Simulation summary

palladium germanide (Pd5Ge) (R32, #155) was studied in HSE06, where its cell volume (hexagonal axes, 18 atoms) equals 265.9 Å³.

Within r2SCAN, gold aluminum sulfide (AuAlS2) (P3m1, #156) is found to have a cell volume V (4 atoms) of 72.73 Å³.

benchrotrene (P21/m, #11) was studied in PET-OMat-S+D3(BJ) (machine-learned potential), where its unit cell volume equals 423.6 Å³ and its number of formula units Z equals 2.

Within PBEsol, Cd2MgSeTe2 (Cm, #8) is found to have a unit cell volume (12 atoms) of 379.6 Å³ and a volume per atom of 31.63 Å³.